Simulation summary

[r2SCAN] B5Y2 [No. 14]: C11 = 348 GPa, C12 = 15.9 GPa, C13 = 26.0 GPa, C22 = 341 GPa, C23 = 59.5 GPa, C33 = 301 GPa